DFT results

YZn10Al2 [Fmmm] by DFT-r2SCAN → PDOS(EF) of yttrium 4d orbitals per eV per atom of Y 0.57, PDOS(EF) of zinc 3d orbitals per eV per atom of Zn 0.007, PDOS(EF) of aluminum 3p orbitals per eV per atom of Al 0.21
Sr-Rh-Pt-Sn compound Sr₂Rh₃PtSn₄ [No. 115] by DFT-r2SCAN → PDOS(EF) of strontium 4d orbitals per eV per atom of Sr 0.51, PDOS(EF) of rhodium 4d orbitals per eV per atom of Rh 0.84, PDOS(EF) of platinum 5d orbitals per eV per atom of Pt 0.55, PDOS(EF) of tin 5s orbitals per eV per atom of Sn 0.068, PDOS(EF) of tin 5p orbitals per eV per atom of Sn 0.54
RbRhAs [P4/nmm] by r²SCAN+rVV10 → PDOS(EF) of rhodium 4d orbitals per eV per atom of Rh 0.49, PDOS(EF) of arsenic 4s orbitals per eV per atom of As 0.030, PDOS(EF) of arsenic 4p orbitals per eV per atom of As 0.45
Gd-Ag-Zn compound GdAg₂Zn₃ [No. 191] by DFT-r2SCAN → PDOS(EF) of gadolinium 5d orbitals per eV per atom of Gd 1.16, PDOS(EF) of gadolinium 4f orbitals per eV per atom of Gd 0.061, PDOS(EF) of silver 4d orbitals per eV per atom of Ag 0.047, PDOS(EF) of zinc 3d orbitals per eV per atom of Zn 0.008